Calculated properties

According to r²SCAN shifted to the HSE06 gap, Na3LiRuO5 (sodium lithium ruthenium oxide) [P-1] has a computed onset energy in excess of the band gap E_g of 0.00 eV, a photon energy hν at the 10 per micron onset of direct absorption of 1.58 eV, an α_direct at λ = 589 nm of 0.00 per μm and a photovoltaic efficiency limit of a 0.5 μm film from direct optical transitions of 25.6 %.
According to r²SCAN+rVV10, As1 Bi1 S1 Sn1 [Pmm2] has a mean imaginary dielectric constant ε₂ due to interband transitions at wavelengths of 800 to 2500 nm of 39.
According to hybrid DFT (HSE06), the (11-20) facet of BaZnMnF6 (barium zinc manganese fluoride) [P312] (top layer F, then F and F, from the bulk band edges) has a surface ionization energy of 6.62 eV.
At the r²SCAN+rVV10 with HSE06 band edges level, tetragonal Si3Ge(112) [diamond structure (110)]/columbite calcium metaniobate (010) shows a VBO (film relative to the substrate) of 4.63 eV and a CBO (film relative to the substrate) of 0.17 eV.